Computed values

[r2SCAN] orthorhombic SrCoAl4 [Pmma]: mean Bader charge (Sr) = 1.28 e, mean Bader charge (Co) = -4.33 e, mean Bader charge (Al) = 0.76 e